Fr₃MoF₈ (I4̄2m) by r²SCAN+U -> magnetisation 0.048 T
BaTaF₇ (P2₁/m) by DFT (r2SCAN) -> hole mass (along b) 6.9 m_e, hole mass (at 18° from [10−1]) 9.4 m_e, hole mass (along [101]) 14 m_e